Calculated properties

HSE06 with spin–orbit coupling gives GaN/InAlN (In content 37.5%) (substrate: ZnO(0001)) a theoretical band gap of the first layer of 3.04 eV and a theoretical band gap of the second layer of 2.84 eV.
HSE06 with spin–orbit coupling gives Ge/GeSn (Sn content 12.5%) (substrate: Ge(001)) a theoretical band gap of the first layer of 0.716 eV.